| formula | symmetry | functional | result |
|---|---|---|---|
| VAu3 | P4/nmm | HSE06 hybrid DFT | unit cell volume 132.4 Å³; number of formula units Z 2 |
| TlHg4F5 | Cm | DFT (PBE) | unit cell volume 435.8 Å³; number of atoms in the cell 20 |
| Hg2BrI | I4mm | DFT-LDA | unit cell volume 241.6 Å³; number of formula units Z 2; volume per atom 30.20 Å³ |
| TiRuIr2O8 | Imm2 | r²SCAN+D3(BJ) | unit cell volume (24 atoms) 251.9 Å³ |
| Nb2W3Mo4 | I4/mmm | r2SCAN meta-GGA | unit cell volume (18 atoms) 291.4 Å³; volume per atom 16.19 Å³ |
| LuAgTe2 | P3m1 | r2SCAN meta-GGA | unit cell volume 123.7 Å³; number of formula units Z 1 |
| Mn4Rh3AuSb4 | P-43m | SevenNet-l3i5 (machine-learned potential) | unit cell volume (12 atoms) 235.9 Å³ |
| BiGa3S2Te4 | R3m | HSE06+D3(BJ) | unit cell volume (hexagonal axes) 737.8 Å³; number of atoms in the cell 30 |